1. YHf2Co9 (R-3m): r2SCAN conventional cell volume (hexagonal axes, Z = 3) 488.2 Å³
2. HfCuGe (P63/mmc): HSE06 unit cell volume 95.85 Å³, number of atoms in the cell 6, volume per atom 15.97 Å³
3. Ni2AuAgSb4 (P2/m): PET-OMat-S (machine-learned potential) unit-cell volume (Z = 1) 167.4 Å³
4. CaRuFeP2 (I-4m2): r2SCAN volume of the conventional unit cell 153.5 Å³, number of formula units Z 2